formula; symmetry; case; theory; V/N [Å³ per atom]
In₄PAsSb₂; Pmm2; under 1.5 GPa pressure; MS1; 30.2
C16H16N2O3S; P-1; -; r2SCAN+rVV10; 9.4
Li₃Cd₂AuO₆; C2/m; -; r2SCAN; 11.1
NaInO2; P63/mmc; -; r2SCAN+rVV10+SOC; 12.4
CaNiRhP₂; I4̄m2; -; r2SCAN; 14.9
NdCo₂Cd; Pmma; -; PET-OMat-S (machine-learned potential); 18.9
In₂TeSe₂; I4₁md; -; r2SCAN+rVV10; 33.9
LaHfSbO₅; C2/m; -; r2SCAN+rVV10; 14.3
ScIrPdIn; I4̄m2; -; PBEsol; 16.6
TiTa₃N₄; P6̄m2; -; r2SCAN; 10.5
HfCuSiAs; P4/nmm; -; r2SCAN; 15.9
HfAuCu₄; F4̄3m; under 8 GPa pressure; PBEsol; 12.9